Simulation summary

formula & symmetry & case & functional & result \\
\hline
Cu2CdSiSe2Te2 & C2 & -3% uniaxial strain along [001] & GGA-PBEsol & average electron effective mass 0.06 mₑ \\
La$_2$ZnGa$_{10}$ & I4/mmm, tetragonal & - & r²SCAN & CIELAB lightness L* 84; redness (a*) 0.00; b* value 0.00; chroma C* 1 \\
Cu2CeK2S4 & C2/m, No. 12 & - & r²SCAN & Cu 3d-band center vs. VBM (occupied states) -2.06 eV; S 3p orbital occupancy per atom 4.9; S 3p-band center vs. VBM (occupied states) -3.07 eV \\
VRuCo$_2$ & P4/mmm, tetragonal & - & r²SCAN & ΔE$_f$ -0.04 eV/atom \\